rhombohedral CaAgSeCl (R-3m) by rVV10 -> volume of the unit cell (hexagonal axes) 594.9 Å³, number of formula units Z 6
C12H10S2 (P21/c) by HSE06+D3 -> unit cell volume 547.7 Å³, number of formula units Z 2
tetragonal Cs2AgSbI6 (P4/mmm) by PET-OMat-S (machine-learned potential) -> unit cell volume (Z = 1) 454.4 Å³, volume per atom 45.44 Å³
cubic SrTiO3 (Pm-3m) by MACE-MPA-0+D3(BJ) (machine-learned potential) -> volume of the unit cell (Z = 1) 60.12 Å³